| Formula | Symmetry | Theory | Result |
|---|---|---|---|
| NbZr | #129 | PET-OMAD, quasi-harmonic to first order (on a structure that the potential relaxed and DFT didn't) | direction-averaged linear CTE at 300 K (MLIP) 9.4 10⁻⁶/K; mean linear thermal expansion coefficient from 300 to 1000 K predicted by a machine-learning potential 9.6 10⁻⁶/K; average Grüneisen parameter at 300 K from a machine-learning potential 1.38; α_a(300 K) from a machine-learned interatomic potential 14.3 10⁻⁶/K; α_b (300 K, MLIP) 14.3 10⁻⁶/K; coefficient of linear thermal expansion parallel to c at 300 K (machine learning force field) -0.4 10⁻⁶/K |
| Mg2Pd5HgTl2 | R-3m | a learned potential, quasi-harmonic to first order, on a structure that the potential relaxed and DFT didn't | direction-averaged linear CTE at 300 K (MLIP) 16.6 10⁻⁶/K; average Grüneisen parameter at 300 K from a machine-learning potential 2.59; thermal pressure coefficient at 300 K from a machine-learning potential 6.18 MPa/K; α_a(300 K) from a machine-learned interatomic potential 15.1 10⁻⁶/K; α_b (300 K, MLIP) 15.1 10⁻⁶/K; coefficient of linear thermal expansion parallel to c at 300 K (machine learning force field) 19.7 10⁻⁶/K |